| Compound | Space group | Method | Absorption of a small sphere in water (400 to 700 nm) [μm²/μm³] | Absorption of a small sphere in water (700 to 1350 nm) [μm²/μm³] |
|---|---|---|---|---|
| Th2AlSi2 | Immm, No. 71 | r2SCAN | 11 | 4.3 |
| TiNiPdCu | I-4m2, No. 119 | r2SCAN | 9.8 | 3.0 |
| Sc5RhIn4 | P4/mmm, No. 123 | r2SCAN | 15 | 6.9 |
| α-Mn-type Hf5Re24 | - | r2SCAN | 7.7 | 3.0 |
| Pt5Zn4Ga | P4/mmm | r2SCAN | 20 | 5.7 |
| PdCu5Ga2 | Pbam, No. 55 | r2SCAN | 24 | 2.9 |
| CaCu4As2 | R-3m, No. 166 | r2SCAN | 14 | 2.6 |
| W2MoMnB4 | Pmm2, No. 25 | r2SCAN | 14 | 4.4 |
| PdTe | R-3m, No. 166 | r2SCAN+rVV10 | 32 | 3.3 |
| ordered Mg0.5Zn2.5Pd | Pbam, No. 55 | r2SCAN | 23 | 1.8 |
| Pd7Ge2Sb | I4/mmm | r2SCAN | 19 | 6.0 |
| Sr2Pt2Ag | Immm, No. 71 | r2SCAN | 18 | 9.2 |
| LaTaB4 | P6/mmm | r2SCAN | 12 | 4.3 |
| ScPd2 | C2/m | r2SCAN | 13 | 6.1 |
| SrHfP2 | R3m, No. 160 | r2SCAN | 16 | 3.8 |
| Ca2MgPt2Ga3 | Cm, No. 8 | r2SCAN | 21 | 5.5 |
| Sc2ZrAu4Zn2 | Amm2, No. 38 | r2SCAN | 18 | 5.8 |
| CaPd2Al3 | Cmcm | r2SCAN | 20 | 6.8 |
| Yb3GaC | Pm-3m, No. 221 | r2SCAN | 16 | 12 |
| GdNi2As2 | I4/mmm | r2SCAN | 19 | 5.5 |
| Ba2NiZn3Ge4 | P-4m2, No. 115 | r2SCAN | 19 | 6.9 |
| CrIrGa2 | Fm-3m, No. 225 | r2SCAN | 14 | 7.0 |
| Ni3Zn | Pm-3m, No. 221 | r2SCAN | 19 | 3.5 |
| Sc3Cu2Al4 | C2/m, No. 12 | r2SCAN | 20 | 6.1 |
| Ba3PdIn3Sn2 | P-62m | r2SCAN | 17 | 4.8 |
| Ca3Pd4In7 | C2/m, No. 12 | r2SCAN | 23 | 3.8 |
| Nb2Ni2Sn | Cmmm, No. 65 | r2SCAN | 10 | 4.2 |
| Ba2Ag3AuIn4 | P-4m2, No. 115 | r2SCAN | 31 | 4.5 |
| LaInSnBi | Pmmm, No. 47 | r2SCAN+rVV10 | 16 | 2.8 |
| Sr2Ag3Zn4In | P-4m2, No. 115 | r2SCAN | 26 | 3.5 |
| Hf2VMn3 | R-3m, No. 166 | r2SCAN | 12 | 4.6 |
| YZrAg | Cmcm, No. 63 | r2SCAN | 18 | 5.4 |